r2SCAN predicts that Ta2In3 intermetallic in P4/m has a unit cell volume of 199.0 Å³, a number of atoms in the cell of 10 and a volume per atom of 19.90 Å³.
r2SCAN+rVV10 gives cesium copper protactinium sulfide (Cs2CuPaS4) in Fddd a unit-cell volume of 2139 Å³, a number of formula units Z of 8 and a volume per atom of 33.42 Å³.
r2SCAN+rVV10 gives strontium nickel copper antimonide (Sr2NiCuSb2) in P-6m2 a cell volume (6 atoms) of 152.1 Å³ and a volume per atom of 25.35 Å³.
PET-MAD-S 1.6 (machine-learned potential) predicts that niobium tungsten silicide (NbW2Si6) in C2/m has a cell volume of 246.5 Å³, a number of atoms in the cell of 18 and a volume per atom of 13.70 Å³.
PBEsol predicts that TaMnIr2 in I-4m2 (remark: not the ground state) has a cell volume V (Z = 2) of 113.8 Å³.
r2SCAN predicts that Sc5HfRh6 in Cmmm has a unit cell volume (24 atoms) of 400.8 Å³.
r2SCAN+rVV10 predicts that K2Li4SrGe24P24 in P4/m has a unit cell volume (55 atoms) of 1230 Å³.
r2SCAN+rVV10 gives C13H7F4N in Pc a unit cell volume (Z = 2) of 502.0 Å³.
r2SCAN gives Y4BiSe2 in Cmcm a unit cell volume (Z = 4) of 761.6 Å³.
r2SCAN predicts that K2Ca2AsP in P-4m2 has a unit-cell volume of 191.0 Å³ and a number of atoms in the cell of 6.
PET-OMAD-S (machine-learned potential) gives titanium niobium carbide (TiNbC) in R3m a volume of the conventional unit cell (hexagonal axes) of 120.2 Å³ and a number of atoms in the cell of 9.
MACE-MPA-0 (machine-learned potential) predicts that AgCuCoSn in F-43m has a conventional cell volume of 245.8 Å³, a number of atoms in the cell of 16 and a volume per atom of 15.36 Å³.